Task: estimate the r²SCAN result for tetragonal ThCu₄Si₃ (P4/mmm).
Answer: absorption of a small sphere in water (400 to 700 nm) 13 μm²/μm³ and absorption of a small sphere in water (700 to 1350 nm) 7.8 μm²/μm³

Task: estimate the r²SCAN result for Y3In5 (Cmcm).
Answer: absorption of a small sphere in water (400 to 700 nm) 16 μm²/μm³ and absorption of a small sphere in water (700 to 1350 nm) 5.5 μm²/μm³

Task: estimate the r²SCAN result for orthorhombic CaNi₂Ge (Pmmn).
Answer: absorption of a small sphere in water (400 to 700 nm) 23 μm²/μm³ and absorption of a small sphere in water (700 to 1350 nm) 4.6 μm²/μm³

Q: What does r²SCAN+rVV10 give for rhombohedral Ta₂CSe₂ (R-3m)?
A: The absorption of a small sphere in water (400 to 700 nm) is 15 μm²/μm³ and the absorption of a small sphere in water (700 to 1350 nm) is 6.3 μm²/μm³.

Q: What does r²SCAN give for trigonal SrCaPt₂Ga₂ (P-3m1)?
A: The absorption of a small sphere in water (400 to 700 nm) is 29 μm²/μm³ and the absorption of a small sphere in water (700 to 1350 nm) is 9.1 μm²/μm³.

Task: estimate the r²SCAN result for monoclinic Sc₄NS (C2/m).
Answer: absorption of a small sphere in water (400 to 700 nm) 26 μm²/μm³ and absorption of a small sphere in water (700 to 1350 nm) 6.9 μm²/μm³

Task: estimate the r²SCAN result for rhombohedral Sc₂MgS (R-3m).
Answer: absorption of a small sphere in water (400 to 700 nm) 23 μm²/μm³ and absorption of a small sphere in water (700 to 1350 nm) 7.6 μm²/μm³

Task: estimate the r²SCAN result for ZrPt4Zn3 (Pmma).
Answer: absorption of a small sphere in water (400 to 700 nm) 14 μm²/μm³ and absorption of a small sphere in water (700 to 1350 nm) 4.0 μm²/μm³